formula, space group, method, lowest Γ-point phonon frequency excluding acoustic modes (imaginary reported as negative) [cm-1], coefficient of linear expansion at 300 K averaged over the three principal axes [×10⁻⁶ K⁻¹], Grüneisen coefficient at a temperature of 300 K, Cp (300 K) [J/(mol K)], entropy S at T = 298.15 K [J/(mol K)]
Cu3Au-type ScIr₃, -, DFT (PBEsol), 129.9, 7.783, 2.349, 98.88, 141.76
MoAs₂ (molybdenum diarsenide), "C2/m, no. 12", r2SCAN meta-GGA, 141.6, 8.205, 1.603, 71.01, 87.99